* InGaTeO6 in P-31c, for T = 600 K: r2SCAN cutoff frequency for 50% of the phonon heat transport 75 cm⁻¹, cutoff frequency for 90% of the phonon heat transport 195 cm⁻¹
* HfSSe in C2/c, sheet, 1 layer: HSE06+D3 cleavage energy E_cl 0.24 J/m2
* HfTiN2S in I4mm, under biaxial strain of +1% in the (001) plane: r2SCAN E(ε) − E(0) 2.445 meV/atom, average in-plane stress (σ_xx + σ_yy)/2 (tensile > 0) 2.142 GPa
* Sc12Ni6Al in Im-3: r2SCAN DOS at E_F 0.91 per eV per atom
* KGaGe3As2 in R3m, temperature: 300: Boltzmann equation in PET-MAD, on a structure that the potential relaxed and DFT didn't orientationally averaged κ_ph at room temperature from the BTE with MLIP force constants 5.15 W/(m K), maximum directional lattice thermal conductivity κ_lat at room temperature (BTE with MLIP force constants) 6.71 W/(m K), MLIP-BTE phonon thermal conductivity at room temperature, minimised over all directions 2.04 W/(m K), ratio of maximum to minimum directional lattice thermal conductivity at room temperature from the Boltzmann transport equation with a machine learning interatomic potential 3.30, direction-averaged LTC in the isotopically pure limit at room temperature (MLP-based phonon BTE) 5.29 W/(m K), mode-averaged relative phonon linewidth ⟨Γ/ω⟩ (MLFF + BTE, 300 K) 1.05 %
* Sc3Cu4Si2 in P-62m, neutral Cu antisite on the Si site, cell size N_atoms = 27: HSE06 near-Fermi-level density of states (DOS, window half-width ≈ 0.4 eV) 0.450 states/eV per atom
* lisitsynite (KSi2BO6): r2SCAN elastic constant C11 128 GPa, elastic constant C12 10.8 GPa, elastic constant C13 25.7 GPa, elastic constant C22 146 GPa, elastic constant C23 26.5 GPa, elastic constant C33 157 GPa
* CuAsO4 in I-4, neutral Cu antisite on the As site, cell size N_atoms = 24: HSE06 computed max. energy gap near E_F 1.822 eV, computed energy separation between the highest filled and lowest empty states 1.822 eV, cell spin magnetic moment 4 Bohr magnetons, maximum spin magnetic moment on a single atom 0.839 Bohr magnetons
* Mg2GaPN4 in Pmn21, N antisite on the Ga site: HSE06 transition level ε(2+/1+) measured from the VBM 0.59 eV, transition level ε(2+/1+) measured down from the CBM 3.46 eV, transition level ε(1+/0) measured from the VBM 1.13 eV, transition level ε(1+/0) measured down from the CBM 2.92 eV
* V2Mo4Ge3C3 in C2/c: r2SCAN d_NN(V–C) 2.04 angstrom, d_NN(Mo–C) 2.13 angstrom, d_NN(V–Ge) 2.62 angstrom
* Li4CrAsO6 in C2: r²SCAN+U E_hull 59 meV/atom, density 4.10 g/cm^3
* LuCrO4Cl in C2/m: r2SCAN electron band mass 2.80 m_e
* Ti4O5 in I4/m: PBEsol+DMFT largest paramagnetic-state d-shell local moment at long times 0.158 Bohr magnetons, maximum instantaneous local moment of a d shell 1.434 Bohr magnetons, ratio of the quasiparticle effective mass to the band mass 1.360
* RuPt2 in Cmcm: r²SCAN+SOC mean atomic volume 14.7 Å³/atom
* In6Ga2Sn in C2/m, 119Sn Mössbauer spectrum: r2SCAN chemical isomer shift of tin relative to SnO2 or CaSnO3 2.68 mm/s, ΔE_Q(Sn) 0.47 mm/s, V_zz at the Sn nucleus -5.11 ×10²¹ V/m², quadrupole asymmetry parameter for tin 0.83
* Cu2Al2Te3Se in C2: r²SCAN+rVV10 with independent particles and HSE06's gap difference in optical absorption threshold between polarizations 0.13 eV, independent-particle electronic dielectric constant 7.68, theoretical maximum solar cell efficiency for a film 500 nm thick 17.0 %, linear absorption coefficient at a wavelength of 589 nm 0.35 per μm